Computed values

crystal & space group & case & method & longest distance from W to its first shell of neighbours [Å] & strain normal to the (010) plane [%] \\
\hline
orthorhombic Mn$_2$WB$_4$ & Immm & +4.5% biaxial strain in the (010) plane & PBEsol & 2.465 & -2.952 \\